{"formula": "Cu13Ge3MoS16", "sg": "P-43n", "xc": "DFT-r2SCAN", "bulk modulus K [GPa]": 84}
{"formula": "C32H30S2", "sg": "P-1", "xc": "r2SCAN+rVV10", "energy separation between the two highest valence bands [eV]": 0.63}
{"formula": "NaLi2TiCl6", "sg": "P1", "xc": "r2SCAN+U", "shortest Ti–Cl bond length [Å]": 2.43, "shortest Li–Cl bond length [Å]": 2.46, "shortest Na–Cl bond length [Å]": 2.69}
{"formula": "CaSnSb2", "sg": "I-42d", "xc": "DFT-PBEsol", "volume [Å³ per atom]": 35}
{"formula": "Ca4PdPt", "sg": "P4/mmm", "xc": "DFT-r2SCAN", "Pd 4d orbital occupancy per atom": 9.7, "normalized first moment of the occupied Pd 4d projected density of states about EF [eV]": -3.00, "Pt 5d orbital occupancy per atom": 9.6, "normalized first moment of the occupied Pt 5d projected density of states about EF [eV]": -3.11}
{"formula": "C9H5CrNO4", "sg": "P21/c", "xc": "r2SCAN+rVV10", "shortest H–C bond length [Å]": 1.08, "shortest C–O bond length [Å]": 1.16, "shortest N–C bond length [Å]": 1.34, "shortest Cr–C bond length [Å]": 1.81}
{"formula": "C8H30N4O12P4", "sg": "P-1", "xc": "r2SCAN+rVV10", "distance to the convex hull [meV atom⁻¹]": 79, "cohesive energy [eV atom⁻¹]": 4.26, "theoretical density [g/cm3]": 1.86}
{"formula": "ordered Sn0.25Si0.75", "sg": "Cmcm", "case": "-1.5% biaxial strain in the (100) plane", "xc": "DFT-PBEsol", "remark": "doubtful", "energy difference ΔE with respect to the unstrained lattice [meV atom⁻¹]": 3.845}
{"formula": "WRu2Ni", "sg": "P4/mmm", "case": "+2% uniaxial strain along [001], other dimensions held", "xc": "DFT-HSE06", "remark": "doubtful: differences from other cells or methods may come from unequal k-meshes, smearings or other settings; without LO-TO splitting", "maximum zone-center phonon frequency (no LO-TO splitting) [cm^-1]": 248}
{"formula": "BeSiAsP", "sg": "Cc", "xc": "DFT-r2SCAN", "shear modulus [GPa]": 70, "Young's modulus of elasticity [GPa]": 168}
{"formula": "TiTaSi", "sg": "P-62m", "xc": "DFT-r2SCAN", "calculated band gap including spin-orbit coupling [eV]": 0.00}
{"formula": "α-FeP4", "sg": "P21/c", "case": "Si on P's site, site 4e at 0.49 0.22 0.97, in the growth that favours it most", "xc": "r2SCAN with HSE06 band edges", "defect formation energy of the 0 charge state for EF at the valence band edge [eV]": 0.66, "defect formation energy of the -1 charge state for EF at the valence band edge [eV]": 1.45}
{"formula": "Ti5AuGa2", "sg": "I4/mcm", "xc": "DFT-r2SCAN", "shortest Ti–Ga bond length [Å]": 2.65, "shortest Ti–Au bond length [Å]": 2.79}
{"formula": "CsAlH5As3O12", "sg": "Cc", "xc": "DFT-HSE06", "calculated bandgap energy [eV]": 5.8}
{"formula": "Cs2RuCl5F", "sg": "I4mm", "xc": "r2SCAN+rVV10 shifted to the HSE06 gap", "calculated excess of the optical onset over the energy gap [eV]": 1.24, "E_onset (direct absorption, α = 10/μm) [eV]": 3.35, "direct contribution to the absorption coefficient at 589 nm [per μm]": 0.030, "η_max of an ideal 0.5 μm thick solar cell (direct transitions only) [%]": 2.4}
{"formula": "Ti6NiAl2", "sg": "P-62m", "xc": "DFT-r2SCAN", "DOS(EF) [per eV per atom]": 0.96}
{"formula": "La6Ti3O5Se9", "sg": "C2/m", "xc": "DFT-r2SCAN", "ΔEf [eV atom⁻¹]": -2.6}
{"formula": "Rb2Sc2NpTe6", "sg": "C2/m", "xc": "r2SCAN+rVV10", "distance to the convex hull [meV atom⁻¹]": 31, "cohesive energy [eV atom⁻¹]": 4.10, "theoretical density [g/cm3]": 5.13, "formation energy per atom including spin-orbit coupling [eV atom⁻¹]": -1.362}
{"formula": "HfNb3Mo2N6", "sg": "P3m1", "case": "W(Mo) (site 2 of 2), 1 in 8", "xc": "PBEsol+DMFT", "largest long-lived d-shell local moment in the paramagnetic state [Bohr magnetons]": 0.180, "largest instantaneous d-electron local moment [Bohr magnetons]": 1.683}
{"formula": "AlV3O9", "sg": "C2/c", "case": "electrons", "xc": "HSE06 + spin-orbit coupling", "remark": "The electrons are so heavy that they may hop rather than move in bands, which the calculation assumes", "Seebeck coefficient at 900 K and a carrier concentration of 1e+18 cm⁻³ [uV/K]": -783, "Seebeck coefficient at 900 K and a carrier concentration of 1e+19 cm⁻³ [uV/K]": -585, "Seebeck coefficient at 900 K and a carrier concentration of 1e+20 cm⁻³ [uV/K]": -386, "Seebeck coefficient at 900 K and a carrier concentration of 1e+21 cm⁻³ [uV/K]": -188}
{"formula": "Cu2ZnSiTe3S", "sg": "Cm", "case": "hole-type charge carriers", "xc": "HSE06 + spin-orbit coupling", "Seebeck coefficient at room temperature and a carrier concentration of 1e+18 cm⁻³ [uV/K]": 392, "Seebeck coefficient at room temperature and a carrier concentration of 1e+19 cm⁻³ [uV/K]": 209, "Seebeck coefficient at room temperature and a carrier concentration of 1e+20 cm⁻³ [uV/K]": 86, "Seebeck coefficient at room temperature and a carrier concentration of 1e+21 cm⁻³ [uV/K]": 57}
{"formula": "VCoPdPt", "sg": "I-4m2", "xc": "DFT-r2SCAN", "electric field gradient asymmetry η at the palladium nucleus": 0.00, "magnitude of e²qQ/h at the Pd site [MHz]": 110, "highest nuclear quadrupole resonance frequency of palladium [MHz]": 33.1}
{"formula": "Y12InGa6", "sg": "Im-3", "xc": "DFT-r2SCAN", "absorption cross section per unit volume of a small sphere in water from 400 to 700 nm [μm²/μm³]": 20, "absorption cross section per unit volume of a small sphere in water from 700 to 1350 nm [μm²/μm³]": 4.8}
{"formula": "Sr2Pt3InGa4", "sg": "P-4m2", "xc": "DFT-r2SCAN", "ε″ (interband, 3 eV)": 6.8, "ε″ (interband, 5 eV)": 5.9}